First-principles data

| formula | symmetry | method | remark | result |
|---|---|---|---|---|
| Zn2CuSc | Cmcm, #63 | DFT (r2SCAN) | metallic, and in good metals electrons carry most of the heat | K/G 2.65; longitudinal elastic wave velocity (v_l) 4.87 km s⁻¹; shear sound velocity 2.44 km s⁻¹; mean sound velocity v_m 2.74 km s⁻¹; Debye temperature (Θ_D) 327 K; κ_L,min 0.87 W/mK |
| Zn2CuAsO6 | C2/c, #15 | DFT (r2SCAN) | - | C44 83.6 GPa; C55 39.9 GPa; C66 23.4 GPa; C15 5.5 GPa; C25 22.0 GPa; C35 -6.4 GPa |